First-principles data

r2SCAN predicts that Li3Mn2S6Ti (C2/m, no. 12) has a cell volume of 396.5 Å³ and a number of formula units Z of 2.